| crystal | symmetry | theory | remark | result |
|---|---|---|---|---|
| tetragonal PbHg<sub>3</sub>Se<sub>4</sub> | I-42m, #121 | GGA-PBEsol | doubtful | cell volume 500.5 Å³; number of atoms in the cell 16 |
| tetragonal LiPbN | P4<sub>2</sub>/mmc, #131 | r²SCAN | - | cell volume 101.3 Å³; number of atoms in the cell 6 |
| tetragonal C<sub>24</sub>H<sub>20</sub>O<sub>4</sub>PRe | I-4, #82 | r²SCAN+rVV10 | - | cell volume 1025 Å³; number of atoms in the cell 100 |
| rhombohedral Mn<sub>2</sub>Se<sub>3</sub> | R-3, #148 | GGA-PBEsol | - | cell volume (hexagonal axes) 528.2 Å³; number of atoms in the cell 30 |
| rhombohedral PbMgS<sub>2</sub> | R-3m, #166 | r²SCAN | - | cell volume (hexagonal axes, Z = 3) 263.9 Å³ |
| hexagonal NbMoN<sub>2</sub> | P6<sub>3</sub>/mmc, #194 | PET-OMAD-S (machine-learned potential) | - | cell volume 81.53 Å³; number of atoms in the cell 8 |
| cubic ordered AgBr<sub>0.75</sub>Cl<sub>0.25</sub> | P-43m, #215 | GFN1-xTB (tight binding) | - | cell volume 245.1 Å³; number of atoms in the cell 8 |
| cubic Sc<sub>3</sub>GaGe | Pm-3m, #221 | GGA-PBE | - | cell volume 126.1 Å³; number of formula units Z 1; volume per atom 25.22 Å³ |
| SrCoMoN3 | P21/m | r²SCAN | - | cell volume 846.6 Å³; number of formula units Z 10; volume per atom 14.11 Å³ |
| monoclinic CsTiSe<sub>2</sub> | C2/c, #15 | GGA-PBEsol | - | cell volume (Z = 4) 543.8 Å³ |
| defect chalcopyrite manganese gallium sulfide | - | r²SCAN+rVV10 | - | cell volume (14 atoms) 300.0 Å³ |
| rhombohedral Sc<sub>2</sub>YAlO<sub>6</sub> | R3, #146 | RPBE | - | cell volume (hexagonal axes, Z = 3) 352.5 Å³ |